Computed values

| Crystal | Symmetry | Case | Theory | Result |
|---|---|---|---|---|
| cubic PdTe (palladium monotelluride) | Fm3̄m, cubic | +1.5% biaxial strain in the (001) plane, other dimensions held | PBEsol | lowest Γ-point phonon frequency excluding acoustic modes (imaginary reported as negative) 126.2 cm^-1 |
| orthorhombic AlInSc₃N₅ | Imm2, orthorhombic | - | PBEsol | orientationally averaged effective hole mass (harmonic average) 0.466 m_e |